{"compound": "WO3", "space_group": "P21/c", "method": "PBEsol", "conventional cell volume [Å³]": 215.3, "number of formula units Z": 4, "volume per atom [Å³]": 13.46}
{"compound": "SbOSe", "space_group": "C2", "method": "r2SCAN+rVV10", "conventional cell volume (Z = 4) [Å³]": 254.2}